DFT results

- aurous iodide (C2/m, No. 12): PBEsol+D3(BJ)-ATM unit cell volume 253.3 Å³, number of atoms in the cell 8, volume per atom 31.66 Å³
- high tridymite (silicon(IV) oxide): DFT-PBE unit cell volume 207.9 Å³, number of atoms in the cell 12, volume per atom 17.33 Å³
- PdNiSi2 (Pmn21): vdW-DF unit cell volume 116.1 Å³, number of formula units Z 2
- Ta₄GaTeSe₃S₄ (R3m, No. 160): DFT-PBEsol unit cell volume (hexagonal axes, Z = 3) 836.5 Å³, volume per atom 21.45 Å³
- ZrHfO4 (Pnc2): PBE+U+D3(BJ)-ATM unit cell volume 149.4 Å³, number of atoms in the cell 12, volume per atom 12.45 Å³
- Pd3Ag (Cmmm): DFT-PBE unit cell volume 126.5 Å³, number of formula units Z 2, volume per atom 15.82 Å³
- LB4 (I4₁cd, No. 110): BEEF-vdW unit cell volume 995.3 Å³, number of atoms in the cell 104
- Fe₂Mo₄O₁₅ (P-6, No. 174): r2SCAN+U unit cell volume 467.7 Å³, number of atoms in the cell 21